Simulation summary

| Crystal | Space group | Functional | r2SCAN spin splitting at the valence band maximum [meV] | r2SCAN Rashba coefficient α_R at the valence band maximum [eV Å] | Spin splitting at the bottom of the conduction band with the r2SCAN meta-GGA [meV] | Rashba coupling strength α_R at the bottom of the conduction band in r2SCAN [eV Å] | Valley splitting energy at the top of the valence band with the r2SCAN meta-GGA [meV] |
|---|---|---|---|---|---|---|---|
| Na3TaO4 | P2/c, monoclinic | r²SCAN with spin-orbit coupling | 0.000 | 0.00 | 0.000 | 0.00 | 0.000 |
| Ba2MgCl6 | Fm-3m, cubic | r²SCAN with spin-orbit coupling | 0.000 | 0.00 | 0.000 | 0.00 | 0.000 |